Calculated properties

1. Zr3Ta3Si2Ge (P-62m): r2SCAN meta-GGA unit cell volume (Z = 1) 163.1 Å³, volume per atom 18.12 Å³
2. HfSSe (#156): PBE+D3(BJ) unit cell volume 68.58 Å³, number of formula units Z 1
3. aluminum nickel phosphide (AlNiP) (#139): GGA-PBEsol unit cell volume 156.3 Å³, number of atoms in the cell 12
4. Cd5Mg3S7Te (Cm): HSE06 hybrid DFT unit cell volume 815.9 Å³, number of formula units Z 2
5. IrCo3 intermetallic (#36): GGA-PBE unit cell volume (Z = 4) 191.3 Å³
6. PtAl7 (P2/m): SG4 unit cell volume 123.9 Å³, number of formula units Z 1
7. SrCaCoAl intermetallic (#8): r2SCAN meta-GGA unit cell volume 236.5 Å³, number of atoms in the cell 8, volume per atom 29.57 Å³
8. indium niobium oxide (InNbO3) (#148): r2SCAN+rVV10 unit cell volume (hexagonal axes) 504.3 Å³, number of atoms in the cell 30
9. ThOsZn (Imma): r2SCAN+rVV10 unit cell volume (Z = 4) 223.1 Å³
10. TiPdIn intermetallic (#63): r2SCAN meta-GGA unit cell volume (Z = 4) 209.2 Å³
11. copper cadmium indium oxide (CuCdInO3) (#156): MACE-MPA-0 (machine-learned potential) unit cell volume (Z = 1) 77.31 Å³, volume per atom 12.88 Å³
12. La2Rh4InSn3 intermetallic (#115): r2SCAN meta-GGA unit cell volume 218.3 Å³, number of formula units Z 1, volume per atom 21.83 Å³
13. Ru4GeP (P4mm): GGA-PBEsol unit cell volume (6 atoms) 83.17 Å³
14. BaPr4Pt5 (Cmcm): r2SCAN+rVV10 unit cell volume (40 atoms) 1005 Å³, volume per atom 25.12 Å³
15. Li2Fe2Br7 (Pc): r2SCAN+U+rVV10 unit cell volume (22 atoms) 632.5 Å³
16. AcITe (#129): r2SCAN+rVV10 unit cell volume (Z = 2) 221.0 Å³